{"compound": "VNi₃", "space_group": "P6₃/mmc, no. 194", "system": "(0001) face, slab: large", "method": "RPBE", "energy of carbon adsorption with the revised Perdew–Burke–Ernzerhof (RPBE) functional [eV]": 2.48, "energy of oxygen adsorption with the revised Perdew–Burke–Ernzerhof (RPBE) functional [eV]": -0.75, "DFT-RPBE ΔΔE_ads(C − O) [eV]": 3.24}